crystal	space group	method	remark	result
SnPbCl$_4$	R$\bar{3}$m	DFT (PBE)	-	conventional cell volume (hexagonal axes) 516.9 Å³; number of formula units Z 3
GeSnO4	Pmmm	SevenNet-0 (machine-learned potential)	-	unit cell volume (12 atoms) 134.9 Å³; volume per atom 11.24 Å³
CrInO$_3$	R$\bar{3}$	DFT (r2SCAN)	-	volume of the conventional unit cell (hexagonal axes) 335.4 Å³; number of formula units Z 6
Ru$_4$SiGe	Pmn2$_1$	DFT (PBEsol)	-	unit cell volume 158.8 Å³; number of formula units Z 2
W$_3$NbCN$_3$	Amm2	optPBE-vdW	-	unit cell volume 170.4 Å³; number of formula units Z 2
PdHfP	P$\bar{6}$2m	PET-OMat-S (machine-learned potential)	-	cell volume (9 atoms) 142.7 Å³
TcNiBi$_2$O$_6$	P2$_1$/c	r²SCAN+U	-	conventional cell volume (20 atoms) 245.4 Å³
SnPd$_5$Mg$_6$	Immm	DFT (r2SCAN)	-	volume of the conventional unit cell 401.1 Å³; number of formula units Z 2; volume per atom 16.71 Å³
C13H10N4S5	C2	r²SCAN+D3(BJ)	-	unit cell volume (Z = 2) 781.0 Å³; volume per atom 12.20 Å³
RuFeCoSi	F-43m	MACE-MPA-0 (machine-learned potential)	-	conventional cell volume (Z = 4) 194.7 Å³; volume per atom 12.17 Å³
PdAgZn2	Fm-3m	MACE-MPA-0 (machine-learned potential)	-	cell volume V (16 atoms) 243.6 Å³; volume per atom 15.23 Å³
Ag$_{12}$MoCr$_2$	I4/m	DFT (r2SCAN)	doubtful	unit cell volume (Z = 2) 518.6 Å³
Ru3CuCo3	R3m	DFT (r2SCAN)	doubtful	unit cell volume (hexagonal axes, 21 atoms) 261.8 Å³
BaCaSn	P4/nmm	DFT (r2SCAN)	-	unit cell volume 233.9 Å³; number of formula units Z 2; volume per atom 38.98 Å³
MoSc$_4$Lu$_2$N$_8$	Cm	DFT (r2SCAN)	-	conventional cell volume (Z = 2) 373.8 Å³
wurtzite SiGe	P6$_3$mc	rSCAN	-	cell volume 85.61 Å³; number of atoms in the cell 4
C2H4S2	Pna21	HSE06+D3(BJ)	-	unit cell volume (Z = 4) 441.8 Å³
B11 AgZr	-	MEAM (force field)	-	cell volume (Z = 2) 79.85 Å³; volume per atom 19.96 Å³
Cu$_3$Si$_2$	C2/m	PET-OMAD-S (machine-learned potential)	-	cell volume 121.5 Å³; number of formula units Z 2
TiMg$_2$GeO$_6$	R3	SevenNet-0 (machine-learned potential)	-	cell volume V (hexagonal axes) 308.1 Å³; number of formula units Z 3
SOBr2	P21/c	r²SCAN+D4	-	unit cell volume 428.3 Å³; number of atoms in the cell 16; volume per atom 26.77 Å³
MgZnSn	F-43m	DFT (r2SCAN)	-	unit cell volume (Z = 4) 259.2 Å³
cadmium(II) oxide (CdO)	F$\bar{4}$3m	DFT (r2SCAN)	-	cell volume (Z = 4) 132.2 Å³; volume per atom 16.52 Å³
zinc tellurite (ZnTeO$_3$)	Pnma	N12	-	volume of the conventional unit cell (20 atoms) 238.9 Å³